{"compound": "Tl2SnI6", "space_group": "Fm-3m", "method": "PBEsol", "remark": "without LO-TO splitting", "top zone-centre optical mode [cm^-1]": 167}
{"compound": "orthorhombic Sn2PbSiO8", "space_group": "Cmmm", "method": "PET-OMAD-S (machine-learned potential)", "remark": "without LO-TO splitting", "top zone-centre optical mode [cm^-1]": 752}